Li₂CdSiTe₄ in I4̄2m by PBEsol (remark: doubtful) => hole mass (harmonic mean over directions) 0.369 m_e
NbNi₂Pd in Pmmn by r2SCAN => plasma frequency 3.50 eV, rms Fermi velocity 3.08 ×10⁵ m/s, resistivity times mean free path 13.7 ×10⁻¹⁶ Ω m², lowest plasma frequency 2.77 eV, highest plasma frequency 3.94 eV, resistivity times mean free path along best axis 10.4 ×10⁻¹⁶ Ω m²
amorphous Al0.7Nb0.3O1.8 on monolayer WS2 by r2SCAN with hybrid band edges (remark: a learned potential made the glass; this method failed its lab check) => hole barrier 3.139 eV
Fe₃Sb₂O₄Br₄ in Cmce by HSE06 => sizes of the largest moments within atomic spheres (Fe) 3.31 μB
CaAg₄F₆ in P1, CB electrons by HSE06+SOC => highest power factor over relaxation time (300 K) 3.1 ×10¹⁰ W/(m K² s), highest power factor over relaxation time (600 K) 8.7 ×10¹⁰ W/(m K² s), highest power factor over relaxation time (900 K) 16 ×10¹⁰ W/(m K² s)
Mn3Sn(PO4)4 in Pm by r2SCAN+U => largest atomic moment 4.04 μB, magnetisation 0.00 T, lead of parallel spins over the best other order -3 meV per magnetic atom
BaMnP2S8 in P-3, (11-20) surface, 8.7 Å film by PBEsol+DMFT => largest lasting moment of a d shell in the paramagnet 4.161 μB, largest instantaneous moment of a d shell 4.256 μB
K2BaZn2Se4 in C2/m by r2SCAN+rVV10 => energy above hull 49 meV/atom, cohesive energy 3.38 eV/atom, density 4.02 g/cm³
TaNbWSi₆ in P2 by PBEsol+DMFT => calculated band gap 0.00 eV
Nb2RuPtSn2 in I-42d, (101) surface, ending in half a plane of Pt over NbSn and Pt and, on the other side, ending in half a plane of Pt over NbSn and Ru by r2SCAN => mean surface energy 2.19 J/m², mean tensile surface stress averaged over directions 1.8 N/m
Hg₂CdS₃ in Cc, CB electrons by HSE06+SOC => highest power factor over relaxation time (300 K) 1.2 ×10¹⁰ W/(m K² s), highest power factor over relaxation time (600 K) 3.3 ×10¹⁰ W/(m K² s), highest power factor over relaxation time (900 K) 6.0 ×10¹⁰ W/(m K² s)
La₃BiSe₆ in Cmc2₁ by r2SCAN+rVV10 => formation energy -1.82 eV per atom
ScInN2 in R3m by PBEsol => elastic constant C33 228.2 GPa, elastic constant C44 35.07 GPa, Poisson's ratio (Hill average) 0.354, longitudinal speed of sound in a polycrystal 6.209 km/s, transverse speed of sound in a polycrystal 2.952 km/s, elastic Debye temperature 402.4 K
rhombohedral ZnSnF₆ (011̄2)/fluorite CaF₂ (110) interface by r2SCAN+rVV10 with HSE06 band edges => valence offset (film less substrate) -3.35 eV, conduction offset (film less substrate) -6.52 eV
PtGa in P2₁3, hole carriers by r2SCAN+SOC (remark: The undoped crystal's own electrons and holes change the coefficient by 10 μV/K or more up to 10²¹ per cm³ at 300 K, up to 10²¹ at 600 K and up to 10²¹ at 900 K, and the second set's often at heavier doping and lower temperature too. Those values hang on the overlap, and on giving electrons and holes the same relaxation time. HSE06 gives these bands no gap) => highest power factor over relaxation time (300 K) 5.4 ×10¹⁰ W/(m K² s), highest power factor over relaxation time (600 K) 20 ×10¹⁰ W/(m K² s), highest power factor over relaxation time (900 K) 33 ×10¹⁰ W/(m K² s)
cubic SrO (100)/tetragonal ZrO₂ (001) interface by r2SCAN+rVV10 with HSE06 band edges => valence offset (film less substrate) 2.10 eV, conduction offset (film less substrate) 1.18 eV